Hf2Pt3S7Se3 (Cm) / rVV10 / ΔE_f -0.81 eV per atom
orthorhombic AgBr4Cu2Rb (I222) / r2SCAN+rVV10 / ΔE_f -0.74 eV per atom
Au4SnSb (C2/m) / r2SCAN / ΔE_f 0.01 eV per atom
monoclinic Cs2F10H4Pd (P21/c) / r2SCAN / ΔE_f -2.04 eV per atom